Computed values

Within r2SCAN and r2SCAN+rVV10, Al4(P2S6)3 (space group C2) (remark: signs depend on the cell's orientation) is found to have a Pockels coefficient r61 of 0.72 pm/V, a Pockels coefficient r12 of 0.69 pm/V, a Pockels coefficient r22 of -0.65 pm/V, a Pockels coefficient r32 of 0.35 pm/V, a Pockels coefficient r43 of 0.13 pm/V and a Pockels coefficient r41 of 0.08 pm/V.
r-boron nitride (space group R3m) was studied in r2SCAN and r2SCAN+rVV10 (remark: signs depend on the cell's orientation), where its Pockels coefficient r22 equals -4.09 pm/V, its Pockels coefficient r33 equals -2.28 pm/V, its Pockels coefficient r51 equals 0.27 pm/V and its Pockels coefficient r13 equals 0.16 pm/V.
Within r²SCAN, Cu₂ZnSiSeS₃ (space group Cm) (remark: signs depend on the cell's orientation) is found to have a Pockels coefficient r31 of -0.16 pm/V, a Pockels coefficient r62 of -0.12 pm/V, a Pockels coefficient r11 of 0.03 pm/V and a Pockels coefficient r21 of -0.03 pm/V.
Within r²SCAN, hexagonal germanium oxide (remark: signs depend on the cell's orientation) is found to have a Pockels coefficient r11 of -0.98 pm/V and a Pockels coefficient r41 of 0.08 pm/V.
Within r²SCAN, Ca₄P₆N₁₂S (space group I-43m) (remark: signs depend on the cell's orientation) is found to have a Pockels coefficient r41 of 0.86 pm/V.
Cd2Zn2Te3Se (space group C2) was studied in r2SCAN and r2SCAN+rVV10 (remark: signs depend on the cell's orientation), where its Pockels coefficient r63 equals -2.46 pm/V and its Pockels coefficient r22 equals -0.14 pm/V.
Within r2SCAN and r2SCAN+rVV10, Sr₁₄Sn₃As₁₂ (space group R3) (remark: signs depend on the cell's orientation) is found to have a Pockels coefficient r33 of -1.90 pm/V, a Pockels coefficient r51 of 1.65 pm/V, a Pockels coefficient r22 of 1.28 pm/V, a Pockels coefficient r13 of 1.18 pm/V, a Pockels coefficient r11 of 0.62 pm/V and a Pockels coefficient r41 of -0.42 pm/V.
Mg3WN4 (space group Pmn21) was studied in r²SCAN (remark: signs depend on the cell's orientation), where its Pockels coefficient r13 equals -0.65 pm/V, its Pockels coefficient r51 equals -0.63 pm/V, its Pockels coefficient r33 equals -0.61 pm/V, its Pockels coefficient r42 equals -0.48 pm/V and its Pockels coefficient r23 equals -0.38 pm/V.
Within r2SCAN and r2SCAN+rVV10, MgCd3Se4 (space group P-43m) (remark: signs depend on the cell's orientation) is found to have a Pockels coefficient r41 of -3.10 pm/V.